According to r²SCAN+rVV10, orthorhombic GeSi$_{3}$C$_{4}$ [#25] has a unit cell volume of 90.78 Å³ and a number of atoms in the cell of 8.
According to r²SCAN+rVV10, triclinic BiGaO$_{5}$C [#2] has a conventional cell volume (Z = 2) of 187.7 Å³ and a volume per atom of 11.73 Å³.
According to WC, monoclinic Ga$_{4}$As$_{3}$F$_{3}$ [#8] has a cell volume of 375.9 Å³ and a number of formula units Z of 2.
At the PET-MAD-S 1.6 (machine-learned potential) level, orthorhombic Zr$_{2}$C$_{3}$ [#63] shows a unit cell volume (Z = 4) of 235.2 Å³ and a volume per atom of 11.76 Å³.
At the DFT (r2SCAN) level, orthorhombic CdZn$_{2}$CuTi$_{3}$Si$_{2}$ [#38] shows a unit cell volume (Z = 2) of 272.0 Å³.
According to DFT (PBEsol), orthorhombic HgCuAgGeS$_{4}$ [#40] has a conventional cell volume (32 atoms) of 677.5 Å³.
At the r²SCAN+rVV10 level, cubic Sn$_{2}$Rh [#225] shows a volume of the conventional unit cell (12 atoms) of 253.8 Å³ and a volume per atom of 21.15 Å³.
At the DFT (r2SCAN) level, HfFeAl [Cmcm] shows a unit-cell volume of 377.0 Å³ and a number of formula units Z of 8.
At the r²SCAN+rVV10 level, monoclinic PtI$_{3}$Br [#9] shows a volume of the conventional unit cell of 657.4 Å³ and a number of formula units Z of 4.
According to PET-OMat-S (machine-learned potential), MnCoB4 [Pmm2] has a volume of the unit cell of 46.36 Å³ and a number of formula units Z of 1.
According to DFT (r2SCAN), trigonal In$_{3}$B$_{3}$As$_{4}$Sb$_{2}$ [#156] has a conventional cell volume (12 atoms) of 270.5 Å³.
At the r²SCAN+rVV10 level, HfZr2I6 [C2/m] shows a conventional cell volume of 1149 Å³ and a number of atoms in the cell of 36.
According to r²SCAN+rVV10, monoclinic Bi$_{3}$SnIn$_{2}$ [#11] has a cell volume V of 353.5 Å³ and a number of formula units Z of 2.
At the DFT (r2SCAN) level, orthorhombic AlInSr$_{2}$S$_{5}$ [#36] shows a unit cell volume (36 atoms) of 840.2 Å³ and a volume per atom of 23.34 Å³.
At the DFT (r2SCAN) level, KCuGaBO4 [I-4] shows a conventional cell volume of 172.1 Å³ and a number of formula units Z of 2.
According to PET-OMat (a learned potential that was trained on PBE), at its own relaxed structure and not DFT's, gamma′-AlNi$_{3}$ [#221] has a conventional cell volume (4 atoms) of 44.92 Å³.
At the PET-OMAD-S+D3(BJ) (machine-learned potential) level, monoclinic Mg$_{2}$BrI$_{3}$ [#6] shows a conventional cell volume of 177.2 Å³ and a number of formula units Z of 1.
According to DFT (PBEsol), rock-salt NaH has a volume of the conventional unit cell of 110.2 Å³ and a number of atoms in the cell of 8.
At the r²SCAN+rVV10 level, NaSn2F5 [I4/mmm] shows a unit-cell volume (16 atoms) of 248.2 Å³.
At the r²SCAN+rVV10 level, trigonal Nb$_{6}$Mg$_{3}$O$_{11}$ [#164] shows a volume of the conventional unit cell (Z = 1) of 235.0 Å³ and a volume per atom of 11.75 Å³.
At the r²SCAN-L level, tetragonal Pd$_{4}$Mo$_{4}$V$_{3}$Ti [#107] shows a unit cell volume of 360.7 Å³ and a number of atoms in the cell of 24.
At the OFR2 level, rhombohedral Lu$_{2}$AsBi [#166] shows a cell volume V (hexagonal axes) of 305.1 Å³ and a number of formula units Z of 3.
According to DFT (r2SCAN), K3PaTa2O9 [P-3m1] has a conventional cell volume (15 atoms) of 208.5 Å³.
At the DFT (PBEsol) level, W2TaSi3 [Cm] shows a cell volume V (12 atoms) of 176.2 Å³ and a volume per atom of 14.68 Å³.